monoclinic AuHgTlS2 [P2/c]
functional: r2SCAN+rVV10
hull distance: 63 meV/atom
E_coh per atom: 2.84 eV per atom
D_calc: 8.80 g/cm3
formation enthalpy with spin-orbit coupling: -0.190 eV per atom